Task: estimate the DFT-r2SCAN result for the (103) surface of Li5NiCu2Sn3 in I-4m2 (remark: on the second side of (103), next to Li and Ni).
Answer: E_ads(dissociated H2, adjacent fragments, r2SCAN) -0.69 eV